La₂Ni₃GaSi₄ (P-4m2, No. 115) was studied in DFT (r2SCAN), where its colour CIELAB (L*) equals 74, its colour CIELAB (a*) equals 2, its colour CIELAB (b*) equals 0.00 and its colour CIELAB (C*) equals 2.
Within r2SCAN+rVV10, the Ta(110)/PbO(100) interface is found to have a shortest distance across of 2.90 Å and an interface dipole of 1.74 eV.
Within r2SCAN+U, a randomly mixed alloy of Ni₂Si₀.₈₇₅Ge₀.₁₂₅O₄ (Fd-3m, No. 227) is found to have a mixing energy of 0.8 meV/atom, an interaction parameter of 0.052 eV per shared site, a net spin moment of 0.00 μB/atom, a density of 5.42 g/cm³ and a volume above Vegard's law of 0.0 %.
Within r2SCAN+rVV10 with HSE06 band edges, interstitial H (Hᵢ) in W₂SeS₃ (Pm, No. 6) is found to have a unpaired electrons (charge +1) of 0.00, a unpaired electrons (charge 0) of 1 and a unpaired electrons (charge -1) of 0.00.
HfSiS4 (I41/amd) was studied in HSE03, where its calculated band gap equals 2.44 eV.
Within DFT-PBE, rock-salt TiC (Fm-3m) is found to have a bulk modulus of 252 GPa. Experiment gives TiC (Fm-3m) a bulk modulus of 240.1 GPa.
selenium(VI) fluoride (Im-3m, No. 229) (under an applied pressure of 8 GPa) was studied in HSE06+BSE, where its binding energy of the lowest direct exciton equals 3.517 eV, its energy of the lowest bright exciton equals 4.984 eV and its refractive index at 589 nm with excitons equals 1.523.
Within r2SCAN+rVV10, C₁₂H₁₈ (R-3, No. 148) is found to have a hole mass (in the ab plane) of 1.5 m_e and a hole mass (along c) of 1.8 m_e.
Sr₂Au₃GaSn₄ (P-4m2, No. 115) was studied in DFT (r2SCAN), where its quadrupole coupling size (Ga) equals 25.3 MHz and its highest NQR line (Ga) equals 12.7 MHz.
CsAg2CeBr6 (R3) was studied in r2SCAN+U shifted to the HSE06 gap, where its refractive index at long wavelengths equals 1.88, its electronic permittivity equals 3.52, its refractive index at 589 nm equals 1.92, its birefringence at long wavelengths equals 0.005, its birefringence at 589 nm equals 0.007 and its Abbe number equals 25.
Within DFT (r2SCAN), SnVS₂ (R-3m, No. 166) (remark: metallic, and in good metals electrons carry most of the heat) is found to have a bulk over shear modulus of 2.40, a longitudinal sound speed of 4.53 km/s, a transverse sound speed of 2.34 km/s, a mean sound speed of 2.62 km/s, a Debye temperature of 285 K and a minimum lattice thermal conductivity of 0.68 W/(m K).
Within DFT (r2SCAN), CuCoS₂ (R-3m, No. 166) is found to have an energy above hull of 60 meV/atom, a cohesive energy of 4.02 eV/atom and a density of 4.82 g/cm³.
Within DFT (r2SCAN), Heusler Fe₂MnGe is found to have a shear modulus of 62.4 GPa, a Young's modulus of 162 GPa, a Poisson ratio of 0.30, a density of 8.18 g/cm³, a hydrostatic bulk modulus of 134 GPa and a universal anisotropy index of 4.0.
Within r2SCAN+U, YVW₂O₈ (P2/c, No. 13) is found to have an electron effective mass of 3.90 electron masses.
Within TPSS, RuRh₃Al₄ (Pmmm, No. 47) is found to have a formation energy of -1.02 eV per atom.
Within PBEsol+DMFT, Fe incorporated on the Ru sublattice (Fe_{Ru}) in RuPdGa₂ (Fm-3m, No. 225) (sublattice concentration 1/8) is found to have a largest lasting moment of a d shell in the paramagnet of 1.111 μB and a largest instantaneous moment of a d shell of 1.964 μB.